{"compound": "Ca₂MgN₂", "space_group": "C2/m", "method": "MACE-MPA-0 (machine-learned potential)", "volume of the conventional unit cell [Å³]": 348.0, "number of formula units Z": 4}
{"compound": "1T-nickel ditelluride", "space_group": "P3̄m1", "method": "SevenNet-l3i5 (machine-learned potential)", "volume of the conventional unit cell [Å³]": 69.26, "number of formula units Z": 1}
{"compound": "CsOsO₃", "space_group": "P6₃/mmc", "method": "r2SCAN meta-GGA", "volume of the conventional unit cell (Z = 2) [Å³]": 184.5}
{"compound": "Y₃Ni₂ZnAl₃", "space_group": "P6̄2m", "method": "r2SCAN meta-GGA", "volume of the conventional unit cell (Z = 1) [Å³]": 168.2}
{"compound": "CuPdO₂", "space_group": "P4₂/mmc", "method": "r2SCAN meta-GGA", "volume of the conventional unit cell [Å³]": 185.9, "number of atoms in the cell": 16}
{"compound": "GaMo4Se4S4", "space_group": "F-43m", "method": "r2SCAN meta-GGA", "volume of the conventional unit cell (52 atoms) [Å³]": 1034}
{"compound": "Yb₂MgI₆", "space_group": "P3̄1m", "method": "r²SCAN+rVV10", "volume of the conventional unit cell [Å³]": 340.2, "number of atoms in the cell": 9}
{"compound": "TaMo₂", "space_group": "P3̄m1", "method": "DFT-LDA", "volume of the conventional unit cell [Å³]": 46.94, "number of formula units Z": 1}
{"compound": "MoV₂B₆", "space_group": "P6/mmm", "method": "WC", "volume of the conventional unit cell [Å³]": 72.58, "number of formula units Z": 1}
{"compound": "InAl₅P₄Sb₂", "space_group": "P3m1", "method": "DFT (PBEsol)", "volume of the conventional unit cell (12 atoms) [Å³]": 284.9}
{"compound": "body-centered orthorhombic beryllium dihydride", "method": "PBE+D3", "volume of the conventional unit cell [Å³]": 258.1, "number of formula units Z": 12, "volume per atom [Å³]": 7.170}
{"compound": "Hf₂MnCo₃", "space_group": "R3̄m", "method": "r2SCAN meta-GGA", "volume of the conventional unit cell (hexagonal axes, 18 atoms) [Å³]": 252.9}
{"compound": "BeCu2Br4", "space_group": "I-42m", "method": "PET-OMat-S+D3(BJ) (machine-learned potential)", "volume of the conventional unit cell (Z = 2) [Å³]": 319.8}
{"compound": "NbZr₂CN₂", "space_group": "P3m1", "method": "DFT (PBE)", "volume of the conventional unit cell (Z = 1) [Å³]": 71.45, "volume per atom [Å³]": 11.91}
{"compound": "GeF₃", "space_group": "Fm3̄m", "method": "DFT (PBEsol)", "volume of the conventional unit cell [Å³]": 522.0, "number of formula units Z": 8, "volume per atom [Å³]": 16.31}
{"compound": "BaSbAs", "space_group": "P2₁/m", "method": "r2SCAN meta-GGA", "volume of the conventional unit cell [Å³]": 197.2, "number of formula units Z": 2, "volume per atom [Å³]": 32.87}